Calculated properties

## Fe3GaGe2 (P6/mmm, No. 191)
PBE results
unit-cell volume (Z = 1): 87.36 Å³

## Rb5Ti4O6F9 (Cm, No. 8)
HSE06 results
unit cell volume (96 atoms): 1427 Å³

## TiSb (P2_13, No. 198)
HSE06 results
cell volume V (8 atoms): 153.8 Å³
volume per atom: 19.23 Å³

## SrOsB (P4/nmm)
r2SCAN results
unit-cell volume (6 atoms): 144.7 Å³
volume per atom: 24.12 Å³

## rock salt YN (Fm-3m, No. 225)
SCAN results
conventional cell volume: 117.0 Å³
number of formula units Z: 4

## SnSbSe3 (P2_1/m, No. 11)
r2SCAN+rVV10 results
unit-cell volume: 278.6 Å³
number of atoms in the cell: 10
volume per atom: 27.86 Å³

## Ba2SeS (I41/amd)
r2SCAN+rVV10 results
volume of the unit cell: 549.8 Å³
number of atoms in the cell: 16

## Zn4Hg2Se4TeS (Cm, No. 8)
HSE12 results
cell volume: 609.3 Å³
number of formula units Z: 2

## ZnGeAs2 (Ama2)
PET-OMAD-S (machine-learned potential) results
unit cell volume (32 atoms): 721.4 Å³
volume per atom: 22.55 Å³

## CaPbZr2O6 (P4/mmm, No. 123)
LDA results
unit cell volume: 136.5 Å³
number of formula units Z: 1

## SbOI (P2_1, No. 4)
r2SCAN results
cell volume (Z = 2): 185.3 Å³
volume per atom: 30.88 Å³

## Sc3OsO (Cmcm, No. 63)
r2SCAN results
conventional cell volume: 320.4 Å³
number of formula units Z: 4

## CClSb (I4mm, No. 107)
r2SCAN+D3(BJ) results
unit-cell volume: 220.7 Å³
number of formula units Z: 2

## BaIn2ZrSe6 (P-1)
r2SCAN results
unit cell volume (Z = 4): 1237 Å³

## V4O5F7 (P1)
r2SCAN+U results
cell volume V: 199.7 Å³
number of formula units Z: 1
volume per atom: 12.48 Å³

## SrLu2S2H4 (I4/mmm)
SOGGA results
unit cell volume (Z = 2): 251.3 Å³

## ZnAg (P4/nmm)
PBEsol results
volume of the unit cell (4 atoms): 60.95 Å³

## ScRuC2 (P4/nmm)
HSE06 results
unit-cell volume (8 atoms): 92.23 Å³

## ω-Nb (P6/mmm)
PET-MAD-S 1.6 (machine-learned potential) results
unit cell volume: 55.42 Å³
number of atoms in the cell: 3

## SrY2Au2 (P4/mbm, No. 127)
r2SCAN results
volume of the unit cell: 270.9 Å³
number of atoms in the cell: 10

## Ge (Cmcm)
PBEsol results
volume of the conventional unit cell (24 atoms): 590.9 Å³

## ThUSe2 (P4/mmm, No. 123)
r2SCAN results
unit cell volume: 103.7 Å³
number of formula units Z: 1

## PtNiTe4 (P2/m)
r2SCAN+D3(BJ) results
unit cell volume: 142.0 Å³
number of formula units Z: 1

## PdAuIn (R-3m, No. 166)
PBEsol results
volume of the unit cell (hexagonal axes): 341.8 Å³
number of formula units Z: 6

## EuU4N5 (R-3m, No. 166)
r2SCAN results
unit-cell volume (hexagonal axes): 453.3 Å³
number of atoms in the cell: 30

## Pt2CuAl (I4/mmm, No. 139)
r2SCAN results
unit cell volume (8 atoms): 110.0 Å³

## In2Ge3Sb2 (Pc)
r2SCAN+rVV10 results
volume of the unit cell: 1642 Å³
number of formula units Z: 8

## PbB2SnO6 (R-3, No. 148)
PBE results
unit cell volume (hexagonal axes): 374.5 Å³
number of atoms in the cell: 30

## Cu4P6N12O (I-43m)
PET-OMat-S (machine-learned potential) results
unit-cell volume (46 atoms): 518.5 Å³

## Ni2Co3RuSi4 (P2/m, No. 10)
PBEsol results
volume of the unit cell (10 atoms): 118.3 Å³

## Mg2Ge2NSb3 (C2, No. 5)
r2SCAN results
volume of the unit cell (16 atoms): 395.6 Å³
volume per atom: 24.73 Å³

## CuGaTe2 (Fdd2, No. 43)
SevenNet-0 (machine-learned potential) results
unit cell volume (Z = 8): 898.5 Å³
volume per atom: 28.08 Å³